{"formula": "Fr2NaCrH6", "sg": "P-3m1", "xc": "r2SCAN meta-GGA", "max. atomic-sphere spin moment ms [μ_B]": 2.18}